At the PBEsol level, Cu2SiTe3 (Cm) shows a D(E) averaged from about 0.4 eV below to about 0.4 eV above E_F of 0.196 states/eV per atom. According to MS1, rhombohedral ZnV2O4 (R3m) (FM ordering) has a D(E) averaged from about 0.4 eV below to about 0.4 eV above E_F of 0.590 states/eV per atom, a spin polarization near the Fermi level of 35.56 % and a largest atomic spin magnetic moment of 1.916 μ_B. Measurements on ZnV2O4 (spinel) find an ordered moment of 0.6 μB (for V, approximate, below Néel temperature). At the TPSS level, tetragonal ZrPdPtSi2 (I-4m2) shows a D(E) averaged from about 0.4 eV below to about 0.4 eV above E_F of 0.531 states/eV per atom. At the BEEF-vdW level, V2GaC MAX phase shows a D(E) averaged from about 0.4 eV below to about 0.4 eV above E_F of 0.613 states/eV per atom. At the HSE06 level, orthorhombic Zr3Mo13 (Amm2) (using the V3Mo13 cell parameters) shows a D(E) averaged from about 0.4 eV below to about 0.4 eV above E_F of 0.492 states/eV per atom. At the optB88-vdW level, tetragonal IrGa4Al (I4/mcm) (biaxially strained by -1.2% in the (001) plane) (remark: doubtful: the average over energy may be far from the value at the Fermi level itself, and can even change the other way) shows a D(E) averaged from about 0.4 eV below to about 0.4 eV above E_F of 0.375 states/eV per atom. At the PBEsol level, hexagonal ZrW2 (P63/mmc) shows a D(E) averaged from about 0.4 eV below to about 0.4 eV above E_F of 0.584 states/eV per atom, a Hill-averaged shear modulus G_H of 85.76 GPa, a Hill-averaged Young's modulus of 228.3 GPa, a c11 of 358.7 GPa, a c12 of 162.5 GPa and a c13 of 159.0 GPa. At the r2SCAN+SOC level, rhombohedral Sc4Pt2AgCu (R-3m) shows a D(E) averaged from about 0.4 eV below to about 0.4 eV above E_F of 0.608 states/eV per atom. According to r2SCAN+rVV10+SOC, the neutral Mo_Nb defect in orthorhombic NbMo5PtAg (Pmm2) (32 atoms per supercell) has a D(E) averaged from about 0.4 eV below to about 0.4 eV above E_F of 0.930 states/eV per atom. According to optB88-vdW, tetragonal Au4Ag3Al (P4/mmm) has a D(E) averaged from about 0.4 eV below to about 0.4 eV above E_F of 0.272 states/eV per atom. According to PBEsol, trigonal Ba3SrRh2O9 (P-3m1) (at p = 1.5 GPa) has a D(E) averaged from about 0.4 eV below to about 0.4 eV above E_F of 0.481 states/eV per atom, a spin polarization near the Fermi level of -31.73 % and a largest atomic spin magnetic moment of 1.051 μ_B. According to HSE06, Ag substituting for Zn (next to 3 In and 6 Sc) in ScZnIn (P31m) (1 in 9) has a D(E) averaged from about 0.4 eV below to about 0.4 eV above E_F of 0.503 states/eV per atom. At the r2SCAN+D3(BJ) level, the neutral V_Ga defect (site 2 of 4) in tetragonal La2Au3Ga5 (P-4m2) (30 atoms per supercell) shows a D(E) averaged from about 0.4 eV below to about 0.4 eV above E_F of 0.453 states/eV per atom. According to r2SCAN, the neutral V_Mg defect in monoclinic CaMgRh2Ge2 (C2/m) (24 atoms per supercell) has a D(E) averaged from about 0.4 eV below to about 0.4 eV above E_F of 0.450 states/eV per atom. According to PBEsol, RuCoCuAl (P4mm) has a D(E) averaged from about 0.4 eV below to about 0.4 eV above E_F of 1.109 states/eV per atom, a spin polarization near the Fermi level of -31.10 % and a largest atomic spin magnetic moment of 1.063 μ_B. According to r2SCAN, Hf substituting for V (site 1 of 2) in V2NbMoTe8 (Pmm2) (1 in 4) has a D(E) averaged from about 0.4 eV below to about 0.4 eV above E_F of 0.491 states/eV per atom, a spin polarization near the Fermi level of 9.49 %, a total spin magnetic moment of the cell of 5.035 μ_B and a largest atomic spin magnetic moment of 1.502 μ_B.